MnPS4 (space group P-1)
functional: r2SCAN+rVV10
mean Bader charge (Mn): 1.32 e
mean Bader charge (P): 1.55 e
mean Bader charge (S): -0.72 e